Computed values

Q: What does r²SCAN+rVV10 give for Ag2HgSiTe2Se2 (C2)?
A: The conventional cell volume (Z = 2) is 441.9 Å³.

Task: estimate the r²SCAN+D3 result for BaAl$_2$Si$_2$ (Pnma).
Answer: unit-cell volume 461.0 Å³ and number of formula units Z 4

Task: estimate the PBE+D3 result for KPb$_2$Cl$_5$ (P2$_1$/c) (remark: it relaxed far from the starting structure).
Answer: unit cell volume (Z = 4) 875.5 Å³

Q: What does r²SCAN give for SiO2 (C2/m)?
A: The conventional cell volume (114 atoms) is 1426 Å³.

Task: estimate the GGA-PBEsol result for Sr$_4$Al$_3$In (Pm).
Answer: unit-cell volume 293.5 Å³, number of formula units Z 1 and volume per atom 36.68 Å³

Q: What does rev-vdW-DF2 give for Li$_2$AgSn (F$\bar{4}$3m)?
A: The volume of the unit cell (Z = 4) is 290.3 Å³.

Task: estimate the r²SCAN+rVV10 result for Li$_2$HfCl$_6$ (P$\bar{3}$1c).
Answer: volume of the conventional unit cell (Z = 2) 398.9 Å³ and volume per atom 22.16 Å³

Task: estimate the r²SCAN result for V$_4$Ga$_2$GeC (P$\bar{3}$m1).
Answer: volume of the unit cell 104.8 Å³ and number of atoms in the cell 8

Task: estimate the r²SCAN+U result for CuAuCrO$_5$ (Pbcm).
Answer: unit cell volume (32 atoms) 461.8 Å³

Task: estimate the HSE result for LiBeAs (P4/nmm).
Answer: cell volume (Z = 2) 85.74 Å³ and volume per atom 14.29 Å³

Task: estimate the GGA-PBEsol result for In$_3$Se$_2$S$_2$ (C2/m).
Answer: volume of the conventional unit cell (14 atoms) 326.8 Å³

Q: What does r²SCAN+SOC give for SrNi2Ge2 (I4/mmm)?
A: The unit cell volume is 178.3 Å³, the number of formula units Z is 2 and the volume per atom is 17.83 Å³.

Task: estimate the GGA-PBEsol result for CoNiSi4 (C2/m).
Answer: cell volume (Z = 4) 303.4 Å³

Q: What does r²SCAN give for BaMg$_3$Zn$_2$ (P6/mmm)?
A: The unit cell volume is 151.1 Å³, the number of atoms in the cell is 6 and the volume per atom is 25.19 Å³.

Task: estimate the PET-OMAD-S (machine-learned potential) result for MgTi$_3$B$_8$ (P6/mmm).
Answer: unit cell volume 103.0 Å³, number of formula units Z 1 and volume per atom 8.579 Å³

Q: What does PET-MAD-S 1.6 (machine-learned potential) give for AlNi (C2/m)?
A: The volume of the unit cell (Z = 4) is 95.15 Å³.

Task: estimate the HSE result for HZnOF (Pnma).
Answer: unit-cell volume 153.3 Å³ and number of formula units Z 4

Task: estimate the PET-MAD-S 1.6 (machine-learned potential) result for AgAuCuIn (P3m1).
Answer: unit cell volume 70.07 Å³ and number of atoms in the cell 4

Task: estimate the r²SCAN result for Sn$_5$VO$_3$ (P2$_1$).
Answer: unit cell volume (Z = 2) 429.8 Å³ and volume per atom 23.88 Å³

Task: estimate the r²SCAN result for HfPd$_5$ (Cmmm).
Answer: cell volume V (Z = 2) 186.5 Å³

Q: What does GGA-PBE give for AcP (Fm$\bar{3}$m)?
A: The cell volume is 249.4 Å³ and the number of atoms in the cell is 8.

Q: What does r²SCAN give for SrLaMn2O6 (half-doped LSMO) (I4/mmm, No. 139)?
A: The unit cell volume is 456.4 Å³ and the number of formula units Z is 4.

Q: What does PBE+U give for CoV$_2$O$_5$ (Cc)?
A: The volume of the unit cell is 339.8 Å³ and the number of atoms in the cell is 32.

Q: What does EAM (force field) give for PtAgCu$_2$ (P2/m)?
A: The unit cell volume is 54.58 Å³ and the number of formula units Z is 1.